Computed values

RbCdF3 [R-3] by r2SCAN meta-GGA → energy above competing phases 56 meV/atom
cubic AlGaCu [F-43m] by r2SCAN meta-GGA → energy above competing phases -9 meV/atom, states at Fermi level 0.25 per eV per atom
Li4Ti11B6O12 [P321] by r2SCAN meta-GGA → energy above competing phases 4 meV/atom, states at Fermi level 0.16 per eV per atom
tetragonal FeMn2OF5 [P-42_1m] by r2SCAN+U → energy above competing phases 27 meV/atom
hexagonal Al3PdIr2Hf3 [P-62m] by r2SCAN meta-GGA → energy above competing phases -14 meV/atom, states at Fermi level 0.49 per eV per atom
tetragonal CoS [P4/nmm] by r2SCAN meta-GGA → energy above competing phases 146 meV/atom
trigonal Cd3Ba2P [P-3m1] by r2SCAN meta-GGA → energy above competing phases 49 meV/atom, states at Fermi level 0.30 per eV per atom
La2ThIn [P4/mmm] by r2SCAN meta-GGA → energy above competing phases 83 meV/atom, states at Fermi level 1.33 per eV per atom
orthorhombic InS2H [Pmn2_1] by r2SCAN meta-GGA → energy above competing phases 18 meV/atom
tetragonal PtNi2Mn [P4/mmm] by r2SCAN meta-GGA → energy above competing phases 22 meV/atom
rhombohedral AuNa5As2 [R-3m] by r2SCAN+rVV10 → energy above competing phases 2 meV/atom
tetragonal Sn3Cu10Pd5 [I4mm] by r2SCAN meta-GGA → energy above competing phases 89 meV/atom, states at Fermi level 0.34 per eV per atom
rhombohedral TaScMg2O6 [R3] by r2SCAN+rVV10 → energy above competing phases 14 meV/atom
InGa3Se4 [Pm] by r2SCAN+rVV10 → energy above competing phases 11 meV/atom
hexagonal Cu3BaLi6 [P6/mmm] by r2SCAN meta-GGA → energy above competing phases 1 meV/atom, states at Fermi level 0.44 per eV per atom
monoclinic Y2Ti2O7 (yttrium dititanate) [P2_1] by r2SCAN meta-GGA → energy above competing phases -19 meV/atom
orthorhombic InAg2S2I [Cmc2_1] by r2SCAN+rVV10 → energy above competing phases 13 meV/atom
cubic Ti3MgN4 [Pm-3m] by r2SCAN meta-GGA → energy above competing phases 7 meV/atom, states at Fermi level 0.24 per eV per atom
tetragonal Si3O4Br2Cl2 [I4_1] by r2SCAN meta-GGA → energy above competing phases 17 meV/atom
rhombohedral Tc4Mo2Ba7O21 [R-3m] by r2SCAN+U → energy above competing phases 9 meV/atom
rhombohedral YCaSe2 [R-3m] by r2SCAN meta-GGA → energy above competing phases 17 meV/atom, states at Fermi level 0.37 per eV per atom
Cs2AgAsCl6 [P4mm] by r2SCAN+rVV10 → energy above competing phases 15 meV/atom
monoclinic BeSe2O5 [C2] by r2SCAN+rVV10 → energy above competing phases -3 meV/atom
rhombohedral TaLiO2 [R3m] by r2SCAN meta-GGA → energy above competing phases 26 meV/atom
monoclinic W2TaLu2Si4 [P2_1/c] by DFT (PBE) → energy above competing phases -29 meV/atom
orthorhombic MnMg2PI3 [Pmm2] by r2SCAN meta-GGA → energy above competing phases 44 meV/atom
1T-Sc2CCl2 by r2SCAN+rVV10 → energy above competing phases -59 meV/atom
monoclinic LiK3SiO4 [C2] by r2SCAN meta-GGA → energy above competing phases 23 meV/atom
NaLiMg2As2 [P4/nmm] by r2SCAN+rVV10 → energy above competing phases 11 meV/atom
rhombohedral Sr2Ba2As2Te [R-3m] by r2SCAN+rVV10 → energy above competing phases 4 meV/atom
Rh2TaSbO8 [Imm2] by r2SCAN meta-GGA → energy above competing phases 53 meV/atom
tetragonal RuMn2Ge [P4/mmm] by r2SCAN meta-GGA → energy above competing phases 31 meV/atom, states at Fermi level 0.68 per eV per atom